{"formula": "AlWO4", "sg": "C2/m", "case": "partner: Ni(111)", "xc": "a learned potential, on a structure that it relaxed and DFT didn't", "work of adhesion to Ni(111) by a learned potential, on a structure that it relaxed and DFT didn't [J/m²]": 1.08, "wetting ratio with Ni(111) by a learned potential, on a structure that it relaxed and DFT didn't": 0.23, "energy of the interface with Ni(111) by a learned potential, on a structure that it relaxed and DFT didn't [J/m²]": 2.47}